Simulation summary

Formula	Space group	Method	Remark	Net magnetic moment per formula unit [μB]
CrNb<sub>3</sub>C<sub>4</sub>	Pm-3m	r2SCAN	another spin order may be lower	2.48
Pt<sub>2</sub>AgO<sub>5</sub>	C2/c	r2SCAN	-	0.00